DFT results

[DFT (r2SCAN)] K2Pd(CN)4 (potassium tetracyanopalladate(II)) (P21/c): n-type DOS effective mass = 4.0 m_0, Nc at 300 K = 2e+20 per cm³, ΔE to next CB = 0.00 eV, effective hole mass = 6.0 m_0, effective hole mass for density of states calculations = 12 m_0, valence-band effective DOS at 300 K = 9.9e+20 per cm³